Negative charge carriers (e⁻) in Al1 H6 Pr1 in No. 166 was studied in r²SCAN + spin-orbit coupling, where its maximum power factor per unit relaxation time (PF/τ) at room temperature equals 14 ×10¹⁰ W/(m K² s), its maximum power factor per unit relaxation time (PF/τ) at 600 K equals 47 ×10¹⁰ W/(m K² s) and its maximum power factor per unit relaxation time (PF/τ) at 900 K equals 92 ×10¹⁰ W/(m K² s).
Hf4GaSi in P4/mcc was studied in DFT (r2SCAN), where its reflectivity at 450 nm equals 45 %, its reflectivity at 550 nm equals 44 %, its reflectivity at 633 nm equals 46 % and its reflectivity at 650 nm equals 48 %.
Within r²SCAN+rVV10, cubic LaSb (100) on top of NaCl-type GdSb (100) is found to have an ideal work of separation of 1.42 J/m², a shortest interatomic distance across the interface of 3.18 Å and a work function of LaSb minus that of GdSb of -0.363 eV.
PbTiTeO6 in P-31c was studied in DFT (r2SCAN), where its mean atoms-in-molecules (AIM) basin volume for Pb equals 22.1 Å³, its mean atoms-in-molecules (AIM) basin volume for Ti equals 6.9 Å³, its mean atoms-in-molecules (AIM) basin volume for Te equals 8.6 Å³ and its mean atoms-in-molecules (AIM) basin volume for O equals 14.9 Å³.
Within hybrid DFT (HSE06), Ag3 Ga1 in No. 187 (at the lattice parameters of AuAg₃) is found to have a theoretical energy band gap of 0.00 eV.
Within DFT (r2SCAN), O9 Ra1 Si4 in No. 188 is found to have an ab-plane hole mass of 7.1 m_0 and a hole effective mass along c of 1.1 m_0.
Within hybrid DFT (HSE06), a (110)-oriented surface of Al1 N1 in No. 136 (outermost layer a half layer of Al2N2, subsurface Al1 N1, from the bulk band edges) is found to have a VBM depth below vacuum of 6.65 eV. Measurements on Al1 N1 (P63mc) find a surface ionisation energy of 9.5 eV (air-exposed epitaxial film, unchanged after sputter and anneal, synchrotron ARUPS).
Within r²SCAN+U+rVV10, Al2 Fe1 O4 in No. 141 is found to have a magnetic moment of 0.00 Bohr magnetons per atom.